DFT results

SnHf3Sr4O12 [P-1], tin-119 Mössbauer spectra | r²SCAN | isomer shift at Sn nuclei (CaSnO3 or SnO2 standard): 0.04 mm/s | Sn quadrupole splitting: -0.07 mm/s | electric field gradient (EFG) V_zz at tin nuclei: 0.83 ×10²¹ V/m² | Sn-site field-gradient asymmetry parameter: 0.54
SnIn2CaO6 [R3], tin-119 Mössbauer spectra | r²SCAN | isomer shift at Sn nuclei (CaSnO3 or SnO2 standard): 0.20 mm/s | Sn quadrupole splitting: -0.15 mm/s | electric field gradient (EFG) V_zz at tin nuclei: 1.80 ×10²¹ V/m² | Sn-site field-gradient asymmetry parameter: 0.00
V4SnS8 [F-43m], tin-119 Mössbauer spectra | r²SCAN | isomer shift at Sn nuclei (CaSnO3 or SnO2 standard): 1.58 mm/s | Sn quadrupole splitting: -0.01 mm/s | electric field gradient (EFG) V_zz at tin nuclei: 0.073 ×10²¹ V/m² | Sn-site field-gradient asymmetry parameter: 0.00
La3RhPd2In2Sn [Amm2], 119Sn Mössbauer spectrum | r²SCAN | isomer shift at Sn nuclei (CaSnO3 or SnO2 standard): 1.77 mm/s | Sn quadrupole splitting: 0.96 mm/s | electric field gradient (EFG) V_zz at tin nuclei: -10.5 ×10²¹ V/m² | Sn-site field-gradient asymmetry parameter: 0.82
SnZr3 [Pm-3m], tin-119 Mössbauer spectra | r²SCAN | isomer shift at Sn nuclei (CaSnO3 or SnO2 standard): 1.46 mm/s | Sn quadrupole splitting: 0.00 mm/s
Ba2Zn2Sn [Cmmm], 119Sn Mössbauer spectrum | r²SCAN | isomer shift at Sn nuclei (CaSnO3 or SnO2 standard): 2.11 mm/s | Sn quadrupole splitting: 1.59 mm/s | electric field gradient (EFG) V_zz at tin nuclei: -18.8 ×10²¹ V/m² | Sn-site field-gradient asymmetry parameter: 0.35
ordered Ba0.5Ca0.5Sn2 [F-43m], tin-119 Mössbauer spectra | r²SCAN | isomer shift at Sn nuclei (CaSnO3 or SnO2 standard): 2.46 mm/s | Sn quadrupole splitting: -0.83 mm/s | electric field gradient (EFG) V_zz at tin nuclei: 10.1 ×10²¹ V/m² | Sn-site field-gradient asymmetry parameter: 0.00
SnGa4S7 [Pc], tin-119 Mössbauer spectra | r²SCAN | isomer shift at Sn nuclei (CaSnO3 or SnO2 standard): 3.53 mm/s | Sn quadrupole splitting: 1.30 mm/s | electric field gradient (EFG) V_zz at tin nuclei: -15.0 ×10²¹ V/m² | Sn-site field-gradient asymmetry parameter: 0.52
Sn2GaRh4Y [R-3m], tin-119 Mössbauer spectra | r²SCAN | isomer shift at Sn nuclei (CaSnO3 or SnO2 standard): 1.44 mm/s | Sn quadrupole splitting: -1.20 mm/s | electric field gradient (EFG) V_zz at tin nuclei: 14.5 ×10²¹ V/m² | Sn-site field-gradient asymmetry parameter: 0.00
SnLa2SrC [P4/mmm], tin-119 Mössbauer spectra | r²SCAN | isomer shift at Sn nuclei (CaSnO3 or SnO2 standard): 1.79 mm/s | Sn quadrupole splitting: -0.34 mm/s | electric field gradient (EFG) V_zz at tin nuclei: 4.13 ×10²¹ V/m² | Sn-site field-gradient asymmetry parameter: 0.00
SnAg3Ca2 [Fmmm], tin-119 Mössbauer spectra | r²SCAN | isomer shift at Sn nuclei (CaSnO3 or SnO2 standard): 1.99 mm/s | Sn quadrupole splitting: -1.15 mm/s | electric field gradient (EFG) V_zz at tin nuclei: 13.8 ×10²¹ V/m² | Sn-site field-gradient asymmetry parameter: 0.05
SnAg2Y [Pmmn], tin-119 Mössbauer spectra | r²SCAN | isomer shift at Sn nuclei (CaSnO3 or SnO2 standard): 1.77 mm/s | Sn quadrupole splitting: 0.94 mm/s | electric field gradient (EFG) V_zz at tin nuclei: -10.9 ×10²¹ V/m² | Sn-site field-gradient asymmetry parameter: 0.48
SnCrCdS4 [Imma], tin-119 Mössbauer spectra | r²SCAN | isomer shift at Sn nuclei (CaSnO3 or SnO2 standard): 2.47 mm/s | Sn quadrupole splitting: 0.29 mm/s | electric field gradient (EFG) V_zz at tin nuclei: -3.30 ×10²¹ V/m² | Sn-site field-gradient asymmetry parameter: 0.53
SnPtCa2O6 [P2_1/c], tin-119 Mössbauer spectra | r²SCAN | isomer shift at Sn nuclei (CaSnO3 or SnO2 standard): 0.19 mm/s | Sn quadrupole splitting: 0.19 mm/s | electric field gradient (EFG) V_zz at tin nuclei: -2.23 ×10²¹ V/m² | Sn-site field-gradient asymmetry parameter: 0.18
SnRhAuSe3 [Cmcm], tin-119 Mössbauer spectra | r²SCAN | isomer shift at Sn nuclei (CaSnO3 or SnO2 standard): 2.42 mm/s | Sn quadrupole splitting: 1.12 mm/s | electric field gradient (EFG) V_zz at tin nuclei: -12.8 ×10²¹ V/m² | Sn-site field-gradient asymmetry parameter: 0.59
SnLa3Te2 [C2/c], tin-119 Mössbauer spectra | r2SCAN+rVV10 | isomer shift at Sn nuclei (CaSnO3 or SnO2 standard): 1.97 mm/s | Sn quadrupole splitting: 0.17 mm/s | electric field gradient (EFG) V_zz at tin nuclei: -2.06 ×10²¹ V/m² | Sn-site field-gradient asymmetry parameter: 0.06